DFT results

Ni7V [No. 225], +3% biaxial strain in the (001) plane | PBEsol+DMFT | electronic heat capacity coefficient 51.960 mJ/(mol K²)
BaNi2P2 [I4/mmm], +3.6% biaxial strain in the (001) plane, other dimensions held | PBEsol+DMFT | electronic heat capacity coefficient 9.195 mJ/(mol K²)
ordered Mo0.5W1.5Ta [No. 38] | PBEsol+DMFT | electronic heat capacity coefficient 3.138 mJ/(mol K²)
magnesium metasilicate (MgSiO3) [No. 2], element: Mg | a learned potential, harmonic, at constant volume, without any electrons' part, on a structure that the potential relaxed and DFT didn't | harmonic phonon heat capacity at 298 K calculated with a machine-learned potential 80.5 J/(mol K); vs experiment: MgSiO3 (enstatite, Pbca): heat capacity = 82.5 J/(mol K) (300 K)
Al2Au13 [No. 2] | r2SCAN | convex hull distance ΔE_hull 24 meV per atom | atomisation energy per atom 3.56 eV per atom | DOS at E_F 0.29 per eV per atom | unrenormalised electronic heat capacity coefficient 10.2 mJ/(mol K²) | calculated density 16.74 g/cm^3 | formation energy per atom including spin-orbit coupling -0.123 eV per atom
Pt3Ni7 [C2/m], (100) surface, 12.8 Å film | PBEsol+DMFT | electronic heat capacity coefficient 122.9 mJ/(mol K²)
AlTi2Zr3 [No. 123] | PBEsol+DMFT | electronic heat capacity coefficient 24.564 mJ/(mol K²)
Bi2RhSr [No. 63] | r2SCAN+rVV10 | convex hull distance ΔE_hull 48 meV per atom | atomisation energy per atom 3.78 eV per atom | DOS at E_F 0.39 per eV per atom | unrenormalised electronic heat capacity coefficient 3.68 mJ/(mol K²) | calculated density 8.94 g/cm^3 | formation energy per atom including spin-orbit coupling -0.532 eV per atom
Co2PtRh [No. 139] | r2SCAN | convex hull distance ΔE_hull 22 meV per atom | atomisation energy per atom 5.21 eV per atom | DOS at E_F 0.73 per eV per atom | unrenormalised electronic heat capacity coefficient 6.88 mJ/(mol K²) | calculated density 13.18 g/cm^3 | formation energy per atom including spin-orbit coupling -0.066 eV per atom
Lu2Pd2Si [No. 71] | PBEsol+DMFT | electronic heat capacity coefficient 6.830 mJ/(mol K²)
Ba7Bi3O2 [No. 139] | r2SCAN+rVV10 | convex hull distance ΔE_hull 17 meV per atom | atomisation energy per atom 4.14 eV per atom | DOS at E_F 0.38 per eV per atom | unrenormalised electronic heat capacity coefficient 10.7 mJ/(mol K²) | calculated density 6.44 g/cm^3 | formation energy per atom including spin-orbit coupling -1.719 eV per atom
Ba3O9TcY2 [No. 164] | r2SCAN | convex hull distance ΔE_hull 9 meV per atom | atomisation energy per atom 6.07 eV per atom | DOS at E_F 0.15 per eV per atom | unrenormalised electronic heat capacity coefficient 5.1 mJ/(mol K²) | calculated density 5.99 g/cm^3
marcasite-type ruthenium diantimonide (RuSb2) | r2SCAN | min. optical phonon freq. at Γ (imag. as negative) 93.43 1/cm | mean coefficient of linear thermal expansion at T = 300 K 6.888 10⁻⁶/K | Grüneisen coefficient at a temperature of 300 K 1.416 | C_p at 300 K 71.40 J/(mol K) | S_298.15 99.06 J/(mol K)
Y3Ni3Ga8 [Cm] | r2SCAN | convex hull distance ΔE_hull 62 meV per atom | atomisation energy per atom 4.10 eV per atom | DOS at E_F 0.44 per eV per atom | unrenormalised electronic heat capacity coefficient 14.6 mJ/(mol K²) | calculated density 6.91 g/cm^3
Cu2ZnZr2 [No. 127] | r2SCAN | convex hull distance ΔE_hull 51 meV per atom | atomisation energy per atom 4.32 eV per atom | DOS at E_F 0.83 per eV per atom | unrenormalised electronic heat capacity coefficient 9.75 mJ/(mol K²) | calculated density 7.37 g/cm^3
Cu [Im-3m] | r2SCAN | convex hull distance ΔE_hull 35 meV per atom | atomisation energy per atom 3.86 eV per atom | DOS at E_F 0.30 per eV per atom | unrenormalised electronic heat capacity coefficient 0.70 mJ/(mol K²) | calculated density 9.19 g/cm^3; vs experiment: Cu (Fm-3m): cohesive energy = 80.4 kcal/mol (bulk), Sommerfeld coefficient = 0.688 mJ/(mol K²) (from helium-temperature specific heat); Cu (cubic, Fm-3m): density = 8.92 g/cm³ (293 K)
Cs2AuBr5 [I4mm] | r2SCAN+rVV10, harmonic | r2SCAN ratio of the top to the bottom of the first phonon gap (1 if gapless) 1.1 | r2SCAN zero-point vibrational energy 16.5 meV per atom | r²SCAN-calculated S_vib at 298 K 412.0 J/(mol K)
Ca2MnRuO6 [C2/m] | r2SCAN+U | convex hull distance ΔE_hull 24 meV per atom | DOS at E_F 0.03 per eV per atom | unrenormalised electronic heat capacity coefficient 0.8 mJ/(mol K²) | calculated density 4.87 g/cm^3
NiRuW [No. 187] | PET-OMat, harmonic, on a structure that the potential relaxed and DFT didn't | MLIP ratio of the top to the bottom of the first phonon gap (1 if gapless) 1 | MLIP zero-point energy E_ZPE 31.5 meV per atom | vibrational entropy at 298 K from a machine-learning potential 96.9 J/(mol K)
Ba4Pa3VO12 [Im-3m] | r2SCAN | convex hull distance ΔE_hull 77 meV per atom | atomisation energy per atom 6.69 eV per atom | DOS at E_F 0.65 per eV per atom | unrenormalised electronic heat capacity coefficient 30.6 mJ/(mol K²) | calculated density 7.39 g/cm^3 | formation energy per atom including spin-orbit coupling -3.400 eV per atom
tetragonal double perovskite GaO6SbSr2 | r2SCAN | V(300 K) 12.36 Å³/atom | crystal density (300 K) 6.22 g/cm^3 | bulk modulus K_0 in the static approximation 169 GPa | bulk modulus at 0 K 164 GPa | bulk modulus at 300 K 160 GPa | C_p(300 K) 204 J/(mol K); vs experiment: density = 6.22 g/cm³ (tetragonal)
In4PAs2Sb [I-4] | r2SCAN | min. optical phonon freq. at Γ (imag. as negative) 52.36 1/cm | mean coefficient of linear thermal expansion at T = 300 K 5.170 10⁻⁶/K | Grüneisen coefficient at a temperature of 300 K 0.647 | C_p at 300 K 189.44 J/(mol K) | S_298.15 304.16 J/(mol K)
AlCoZr4 [No. 124] | r2SCAN | convex hull distance ΔE_hull 72 meV per atom | atomisation energy per atom 5.42 eV per atom | DOS at E_F 1.10 per eV per atom | unrenormalised electronic heat capacity coefficient 15.48 mJ/(mol K²) | calculated density 6.31 g/cm^3
Zr2NiIr3Si4 [P-4m2] | r2SCAN | convex hull distance ΔE_hull 48 meV per atom | atomisation energy per atom 6.54 eV per atom | DOS at E_F 0.43 per eV per atom | unrenormalised electronic heat capacity coefficient 10.1 mJ/(mol K²) | calculated density 10.12 g/cm^3 | formation energy per atom including spin-orbit coupling -0.928 eV per atom